First-principles data

[r²SCAN+U shifted to the HSE06 gap] monoclinic CNaNiO₇S (space group P2₁, #4): calculated onset above band gap = 0.07 eV, onset of direct absorption at 10 per μm = 2.37 eV, direct absorption at 589 nm = 0.00 per μm, efficiency of an ideal solar cell 0.5 μm thick by direct absorption = 16.4 %
[r²SCAN+D3(BJ)-ATM] hexagonal CuMgP (112̄0) surface (space group P6₃mc, #186), 11.8 Å film (remark: doubtful: the cells may differ in a second way, such as a distortion that only some of them made, so their differences needn't come from the stated change): surface energy = 1.09 J/m2
[r²SCAN+rVV10] a-(ZnO)₀.₄₇(SiO₂)₀.₂₁(SnO₂)₀.₁₇(WO₃)₀.₁₅ (remark: a learned potential made the glass; this method failed its lab check; its conductivities tend to be low): Allen-Feldman thermal conductivity at 300 K = 0.644 W/(m K), thermal diffusivity at 300 K = 0.271 mm²/s
[r2SCAN meta-GGA] Th2Au (space group I4/mcm): colour CIELAB (L*) = 89, colour CIELAB (a*) = 0.00, colour CIELAB (b*) = 2, colour CIELAB (C*) = 2
[r²SCAN and r²SCAN+rVV10] orthorhombic ordered W₀.₅Mo₀.₅Te₂ (space group Cmm2, #35): highest polar longitudinal frequency = 285 cm-1
[r2SCAN meta-GGA] tetragonal ordered Zr₀.₅Ti₂.₅Mn₂ (space group P4/mmm, #123): absorption of a small sphere in water (400 to 700 nm) = 12 μm²/μm³, absorption of a small sphere in water (700 to 1350 nm) = 5.2 μm²/μm³
[r2SCAN meta-GGA] BaAg2CuV2O8 (space group P-1), neutral V vacancy, site 2i at 0.33 0.67 0.37, V-rich: unrelaxed formation energy = 15.48 eV, change of net moment = 3 μB
[HSE06 hybrid DFT] aluminum nitride (AlN), (Hf_{Al}–Hf_{Al}) defect complex (remark: shallow levels aren't counted): highest stable charge = 2 e, lowest stable charge = -2 e
[r²SCAN+rVV10] Cu2HgSnTe3Se (space group Cm), at 300 K: lattice thermal conductivity = 2.0 W/(m K), isotopically pure lattice thermal conductivity = 2.0 W/(m K), lattice thermal conductivity in 100 nm grains = 1.2 W/(m K), lattice thermal diffusivity = 1.4 mm²/s, isochoric heat capacity = 1.42 MJ/(m³ K), heat capacity weighted anharmonic linewidth percent of frequency = 3.1
[HSE06 hybrid DFT] rock-salt barium telluride: calculated least direct gap = 2.71 eV, calculated band gap with spin-orbit coupling = 2.01 eV, calculated least direct gap with spin-orbit coupling = 2.41 eV
[r²SCAN with the coupling to phonons] tetragonal TiW₇ (space group P4/mmm, #123): Sommerfeld coefficient γ in r2SCAN = 7.59 mJ/(mol K²)
[DFT (PBEsol)] rhombohedral Cr₂GeSe₆V (space group R3, #146), neutral Vac_{V}, 40-atom cell: density of states within about 0.4 eV of the Fermi level = 0.513 states/eV per atom, spin polarisation near the Fermi level = 55.39 %, net spin moment of the cell = 25.51 μB, largest spin moment on one atom = 2.768 μB
[r2SCAN meta-GGA] orthorhombic Mn₃RhZr₄ (space group Pmmm, #47): site moments (Rh) = 0.23 μB
[r²SCAN's bands fitted to HSE06's (with spin-orbit coupling)] orthorhombic ordered Mg₀.₂₅Cd₀.₅Zn₀.₂₅O (space group Imma, #74): band gap of the bands used, in HSE06 with spin-orbit coupling = 1.92 eV
[r2SCAN meta-GGA] WTeO6 (space group R-3): electrons per atom (filled shells, W 5d) = 3.0, band centre from the valence band top (filled shells, W 5d) = -4.36 eV, electrons per atom (filled shells, Te 5s) = 0.6, band centre from the valence band top (filled shells, Te 5s) = -9.97 eV, electrons per atom (filled shells, Te 5p) = 1.1, band centre from the valence band top (filled shells, Te 5p) = -6.00 eV
[HSE06 hybrid DFT] Sr2ZnGe2OS6 (space group P-421m), (100) surface, ending in S over Sr, from the bulk band edges: surface electron affinity = 3.94 eV
[r²SCAN+U] Ag2NiF4 (space group Pbam): shear modulus = 21.0 GPa, Young's modulus = 57.5 GPa, Poisson ratio = 0.37, density = 6.45 g/cm³, hydrostatic bulk modulus = 65.2 GPa, universal anisotropy index = 0.91
[r²SCAN+rVV10] hexagonal Br₄K₃Ra (space group P6₃/mmc, #194): electrons outside the atoms per formula unit = 0.07
[r2SCAN meta-GGA] tetragonal AgMo₂O₈Sb (space group I4̄, #82): hole mass (in the ab plane) = 1.7 m_e, hole mass (along c) = 43 m_e
[HSEsol] tetragonal GaNi₂Ti (space group P4/mmm, #123): bulk modulus = 177 GPa
[HSE06 + spin-orbit coupling] K2GeF6 (space group P-3m1), holes (remark: The holes are so heavy that they may hop rather than move in bands, which the calculation assumes): highest power factor over relaxation time (300 K) = 16 ×10¹⁰ W/(m K² s), highest power factor over relaxation time (600 K) = 16 ×10¹⁰ W/(m K² s), highest power factor over relaxation time (900 K) = 15 ×10¹⁰ W/(m K² s)
[vdW-DF] ClI (space group P21/c): volume = 38.8 Å³/atom
[r2SCAN meta-GGA] monoclinic lithium orthoantimonate (Li₃SbO₄) (space group P2/c, #13): strongest infrared line = 321 cm-1, strongest infrared line's intensity = 872 km/mol, total infrared intensity = 4777 km/mol, highest polar longitudinal frequency = 764 cm-1
[r2SCAN meta-GGA] EuMgPd (space group Pnma): width of hyperbolic range = 0.00 eV, mean interband ε2 from 800 to 2500 nm = 39